Computed values

According to HSE06, a (100) slab of LaPtO3 in Pbcm, #57 (top layer LaO2, then O, from the bulk band edges) has an E_vac − E_CBM of 4.49 eV.
According to r²SCAN, a (001) slab of sodium pentahydrogen bis(phosphate) (Na(H3PO4)(H2PO4)) in P2_1/c, #14 (top layer H (out of HO2), then O (out of PO), H, O, P (out of PO), 2 O (out of HO2) and HO2, from the bulk band edges) has an E_vac − E_CBM of 1.05 eV.
According to HSE06, a (10-14) slab of minrecordite CaZn(CO3)2 (top layer O, then O and C, from the bulk band edges) has an E_vac − E_CBM of 1.54 eV.
According to optB88-vdW, the (11-20) surface of RbSnInCl6 in P312 (14.1 Å film) has an E_vac − E_CBM of 3.97 eV.